DFT results

Q: What does PET-OMat, by classical dynamics at 300 K give for KTlFe2O4 (space group R-3) (temperature: 800)?
A: The coefficient of linear thermal expansion (CLTE) at room temperature from MD simulations using a universal machine-learning potential is 22.2 10⁻⁶/K.

Task: estimate the PET-MAD, by classical dynamics at 300 K result for La2Cr3O12 (space group C222) (temperature: 1200).
Answer: coefficient of linear thermal expansion (CLTE) at room temperature from MD simulations using a universal machine-learning potential 2.8 10⁻⁶/K

Q: What does PET-MAD, by classical dynamics at 300 K give for Li2SeCl6 (space group P1) (temperature: 400)?
A: The coefficient of linear thermal expansion (CLTE) at room temperature from MD simulations using a universal machine-learning potential is 59.2 10⁻⁶/K.